First-principles data

Cu3PdLa2 (Pmm2, orthorhombic) | DFT (r2SCAN) | interband contribution to ε2 at 0.5 eV 49 | interband contribution to ε2 at 0.75 eV 46 | interband contribution to ε2 at 1 eV 41 | interband contribution to ε2 at 1.25 eV 32 | interband contribution to ε2 at 1.5 eV 19 | interband contribution to ε2 at 2 eV 8.4
YZr2Zn2 (Cmcm) | DFT (r2SCAN) | interband contribution to ε2 at 3 eV 15 | interband contribution to ε2 at 5 eV 6.5
Al2GaIr2NiHf3 (Amm2, orthorhombic) | DFT (r2SCAN) | interband contribution to ε2 at 3 eV 19 | interband contribution to ε2 at 5 eV 14
Pt4Sc3Si4 (Immm, orthorhombic) | DFT (r2SCAN) | interband contribution to ε2 at 0.5 eV 18 | interband contribution to ε2 at 0.75 eV 14 | interband contribution to ε2 at 1 eV 9.1 | interband contribution to ε2 at 1.25 eV 11 | interband contribution to ε2 at 1.5 eV 17 | interband contribution to ε2 at 2 eV 21
Mg3Ni2PtIn3 (P-62m) | DFT (r2SCAN) | interband contribution to ε2 at 3 eV 19 | interband contribution to ε2 at 5 eV 5.2
Ga4Zn3RhLa2 (P-4m2, tetragonal) | DFT (r2SCAN) | interband contribution to ε2 at 0.5 eV 82 | interband contribution to ε2 at 0.75 eV 37 | interband contribution to ε2 at 1 eV 32 | interband contribution to ε2 at 1.25 eV 27 | interband contribution to ε2 at 1.5 eV 28 | interband contribution to ε2 at 2 eV 20
MgZrNi4 (F-43m) | DFT (r2SCAN) | interband contribution to ε2 at 3 eV 16 | interband contribution to ε2 at 5 eV 9.1
PdCu2Se3 (C2/m, monoclinic) | DFT (r2SCAN) | interband contribution to ε2 at 3 eV 4.1 | interband contribution to ε2 at 5 eV 6.0